Formula & Symmetry & Theory & Bulk modulus [GPa] \\
\hline
YAsS$_3$ & Ama2 & r2SCAN+rVV10 & 24 \\
MnCrF5 & C2/c & r2SCAN+U & 87 \\
LaAgZn2 & Fm-3m & HSE06 hybrid DFT & 62 \\
TiMo$_2$Ru & Immm & GGA-PBEsol & 251 \\
Hf2VGe2 & P4/mbm & r2SCAN meta-GGA & 157 \\
Lu$_2$BiPO$_6$ & R3m & MACE-MPA-0+D3(BJ) (machine-learned potential) & 81 \\
Y$_2$ScPd & P4/mmm & r2SCAN meta-GGA & 62 \\
Tl$_2$Te$_3$ & Cc & r2SCAN+rVV10 & 22 \\
BaMnIrO$_6$ & P312 & r2SCAN+U & 102 \\
ordered NbMnNiAl$_{0.75}$Ga$_{0.25}$ & P$\bar{4}$3m & GGA-PBEsol & 207 \\
Ni(VO)2(PO4)2·4H2O & I4/m & r2SCAN+U & 80 \\
Heusler Fe$_2$MnSi & - & r2SCAN meta-GGA & 223 \\
Cu$_{19}$As$_2$ & P$\bar{3}$ & r2SCAN meta-GGA & 151 \\
TiCoAl$_2$ & P4/mmm & r2SCAN meta-GGA & 128 \\
Z-phase TaCrN & P4/nmm & GGA-PBEsol & 325 \\
Ag$_2$PdPt$_3$S$_8$ & P2/m & r2SCAN meta-GGA & 88 \\